Simulation summary

At the r2SCAN+rVV10 level, lutetium oxychloride (No. 198) shows a V/N of 17 Å3/atom.

At the PBE level, Cs3AgI4 (No. 114) shows a V/N of 51 Å3/atom.

According to r2SCAN+rVV10, Co2I3Cl (C2) has a largest altermagnetic band splitting of 0.33 eV, an average altermagnetic spin splitting of 0.059 eV and an energy by which the lowest altermagnetic ordering is favored over its best non-AM competitor of 9.2 meV per magnetic atom.

At the r2SCAN level, Hf2Ti3S2 (No. 12) shows a calculated band gap Eg of 0.0 eV.

According to r2SCAN, CaAu (No. 63) has a crystal density of 7.83 g/cm3 and a density of states at the Fermi level of 0.64 per eV per atom.

According to r2SCAN, for the best-conducting or the mean polarisation, MgAl3Ge (No. 129) has a ħω_p of the lowest plasmon (most conductive polarisation or polarisation average) of 15.74 eV.

At the r2SCAN level, BaZnBr4 (No. 114) shows a net magnetization of 0.0 μB per atom.

At the SevenNet-0 (machine-learned potential) level, NbZrN2 (No. 129) shows a lowest q = 0 optical phonon frequency ν_opt (minus sign if imaginary) of 44.74 cm-1.